Computed values

K3La3HfS8 (space group R-3m) / r2SCAN+rVV10 / electron effective mass in the ab plane 0.55 m₀ / electron effective mass along the c axis 2.1 m₀
Pr2Mn3Cu9As7 (space group P-6) / r2SCAN / interband ε2 at 3 eV 15 / interband ε2 at 5 eV 8.2
Cs2TeBr6(100) [Fm-3m] covered by InF3(10-14) [R-3c] / r2SCAN+rVV10 / interfacial work of separation 0.43 J m⁻² / d_min (film–substrate) 2.55 Å / interface dipole 2.56 eV
In2GeSe (space group I-42d) / G0W0 from r2SCAN, before the exciton / computed G₀W₀ quasiparticle gap (excitonic effects neglected) 0.39 eV